Calculated properties

| Compound | Symmetry | Functional | Result |
|---|---|---|---|
| ZrAl2Sn | Pmm2 | DFT-PBE | unit cell volume (4 atoms) 80.89 Å³ |
| SnNi6Sr2 | C2/m, No. 12 | DFT-PBEsol | unit cell volume (Z = 2) 293.0 Å³ |
| Zr5Ge3 | P6_3/mcm, No. 193 | revTPSS | unit cell volume 311.0 Å³; number of atoms in the cell 16 |
| AlGaAu2O4 | Pmma, No. 51 | PET-OMAD-S (machine-learned potential) | unit cell volume 184.0 Å³; number of formula units Z 2 |
| SiGe7N16 | R-3, No. 148 | DFT-r2SCAN | unit cell volume (hexagonal axes) 603.9 Å³; number of formula units Z 3 |
| GaZn3Ba2 | Pmm2, No. 25 | DFT-PBEsol | unit cell volume 162.5 Å³; number of atoms in the cell 6 |
| Ni8N | Fm-3m, No. 225 | DFT-PBEsol | unit cell volume 360.4 Å³; number of formula units Z 4 |
| HfTaCN | P4/mmm | DFT-PBE | unit cell volume 45.44 Å³; number of atoms in the cell 4 |
| Pt2Pd4B | Fddd, No. 70 | DFT-r2SCAN | unit cell volume 790.7 Å³; number of atoms in the cell 56 |
| CuSnF6 | P-1 | DFT-PBE | unit cell volume 117.4 Å³; number of atoms in the cell 8; volume per atom 14.68 Å³ |
| ZnO2 | Pa-3, No. 205 | DFT-HSE06 | unit cell volume 116.5 Å³; number of formula units Z 4 |
| HfSn3O8 | Cm | MACE-MPA-0+D3(BJ) (machine-learned potential) | unit cell volume 344.2 Å³; number of formula units Z 2 |